orthorhombic La2(CN2)NBr (Cmmm) by r2SCAN meta-GGA -> volume of the conventional unit cell (Z = 4) 526.4 Å³, volume per atom 18.80 Å³
orthorhombic Fr8Pd4SbP3 (Imm2) by DFT (PBEsol) -> volume of the conventional unit cell 1163 Å³, number of formula units Z 2
SnGeSiS6 (Fdd2) by r2SCAN+rVV10 -> unit-cell volume (72 atoms) 1734 Å³
monoclinic Ga4SnO8 (C2/m) by r2SCAN meta-GGA -> unit cell volume 300.3 Å³, number of formula units Z 2
Sc2Ga3N5 (Imm2) by r2SCAN meta-GGA -> conventional cell volume 250.8 Å³, number of atoms in the cell 20, volume per atom 12.54 Å³
B2 caesium chloride by DFT-LDA -> volume of the conventional unit cell 62.28 Å³, number of atoms in the cell 2, volume per atom 31.14 Å³
trigonal CdZn5S3Se3 (P3m1) by DFT (PBE) -> cell volume V 273.0 Å³, number of atoms in the cell 12
monoclinic BaAgBiSe3 (P21/m) by MACE-MPA-0+D3(BJ) (machine-learned potential) -> conventional cell volume (Z = 2) 340.2 Å³, volume per atom 28.35 Å³
tetragonal Nb5RuGe2 (P-4m2) by r2SCAN+D3(BJ)-ATM -> volume of the conventional unit cell 129.3 Å³, number of atoms in the cell 8
LiMgLa2Rh2Si4 (C222) by r2SCAN meta-GGA -> unit cell volume (20 atoms) 368.1 Å³
H6B8O15 (Pc) by r2SCAN+rVV10 -> cell volume 399.0 Å³, number of atoms in the cell 58
tetragonal Hf2ZrWO8 (P-4m2) by DFT (PBEsol) -> cell volume V 127.3 Å³, number of formula units Z 1, volume per atom 10.61 Å³
tetragonal Ag2CdIn2S5 (I-42d) by r2SCAN meta-GGA -> unit cell volume 1981 Å³, number of formula units Z 8
tetragonal BaNi2Ga2 (I4/mmm) by r2SCAN meta-GGA -> unit cell volume (10 atoms) 194.3 Å³
tetragonal tin(IV) selenide (SnSe2) (I-42d) by r2SCANh -> cell volume 388.9 Å³, number of formula units Z 4, volume per atom 32.41 Å³
cubic Be4TeO3 (P-43m) by PET-OMat-S (machine-learned potential) -> volume of the unit cell 83.90 Å³, number of atoms in the cell 8